Calculated properties

Formula  Space group  Functional  Remark  Result
MgCr$_{2}$O$_{4}$  Fd-3m, No. 227  PBEsol  in its own antiferromagnetic order  net magnetic moment 0.00 μB per formula unit
VMnP  P4/nmm  PBE  other calculations of this phase find no net moment  net moment per formula unit 1.07 μB
Fe$_{3}$Zn  P4/mmm, No. 123  r2SCAN+SOC  -  total spin moment 8.17 μB/formula unit
CsPaSe$_{3}$  P6$_{3}$/mmc, No. 194  HSEsol  -  total spin moment 0.00 μB/formula unit
TiAl$_{2}$Ge  I4/mmm, No. 139  r²SCAN  -  magnetic moment 0.00 μB per formula unit
VTe$_{2}$  P6$_{3}$mc, No. 186  TPSS  another spin order may be lower  M$_{tot}$ per f.u. 1.19 Bohr magnetons
AsO$_{2}$F  Cc, No. 9  r2SCAN+rVV10  -  magnetic moment 0.00 μB per formula unit
BaCu2GeSe4  P3121  r2SCANh  -  total spin moment 0.00 μB per formula unit
Ca2Ti4O7  I4/mmm  r²SCAN  the magnetic order is undecided  M$_{tot}$ per f.u. 0.99 Bohr magnetons
Sc$_{5}$Sb$_{4}$Te  I4/m, No. 87  r2SCAN+rVV10  -  net magnetic moment 0.00 μB per formula unit
ZnGeAsP  I2$_{1}$2$_{1}$2$_{1}$, No. 24  HSEsol  -  net moment per formula unit 0.00 μB
(H$_{2}$O$_{2}$)(Cl$_{2}$)$_{2}$  P2$_{1}$, No. 4  r2SCAN+D3  -  total magnetic moment per formula unit 0.00 μB
Y$_{8}$Zr$_{4}$Co$_{5}$Al  Immm, No. 71  r²SCAN  -  total spin moment 0.04 μB per formula unit
Cs2TiW2TeO12  C2/m  HSE06  -  total magnetic moment per formula unit 0.00 μB
Nd2Ir3Pt  R-3m  LDA  another spin order may be lower  magnetic moment per formula unit 6.33 μB
MgTiN$_{2}$  P3m1, No. 156  PBE  -  net magnetic moment 0.00 μB per formula unit
Heusler Cu2TiIn  Fm-3m  r²SCAN  -  magnetic moment 0.00 μB per formula unit
Be$_{4}$Al$_{5}$V$_{3}$O$_{16}$  Pmn2$_{1}$, No. 31  r2SCAN+U  the magnetic order is undecided  net moment 2.00 μB/formula unit
EuGe3  P63/mmc  r²SCAN  -  magnetic moment 0.00 μB/formula unit
Ge$_{2}$Sb$_{2}$S$_{5}$  P-3m1, No. 164  r2SCAN+rVV10  -  total magnetic moment 0.00 μB per formula unit
Sc$_{2}$TcO$_{5}$  C2/m, No. 12  r²SCAN  -  magnetic moment 0.00 μB/formula unit
GdNb$_{2}$BeB$_{5}$  P6$_{3}$/mmc, No. 194  r²SCAN  -  total magnetic moment 7.03 μB/formula unit
PtNi$_{2}$Cu  P-6m2, No. 187  WC  another spin order may be lower  total spin moment 1.32 μB/formula unit
LaNi2ThN4  I-42m  PBEsol  -  magnetic moment 0.00 μB/formula unit
BaOsAsO6  P312  PBEsol+U  not the ground state  net magnetic moment 2.56 μB per formula unit
RhVO$_{4}$  P2$_{1}$2$_{1}$2, No. 18  r²SCAN  -  magnetic moment per formula unit 0.00 μB
KNbSe$_{2}$  P-6m2, No. 187  r2SCAN+rVV10  -  magnetic moment 0.00 μB/formula unit
Co$_{3}$NiP$_{2}$  Pmc2$_{1}$, No. 26  r²SCAN  -  magnetic moment 0.00 μB per formula unit
MnFePdNi5  P4/mmm  PBE  another spin order may be lower  total spin moment 9.87 μB per formula unit
MgAg$_{3}$Ga  P2$_{1}$/c, No. 14  r²SCAN  -  magnetic moment 0.00 μB per formula unit
ScZrTiReOs2  P4mm  r²SCAN  the magnetic order is undecided  total spin moment per formula unit 0.31 μB
SrMn2O8  Fddd  r2SCAN+U  -  magnetic moment 0.00 μB/formula unit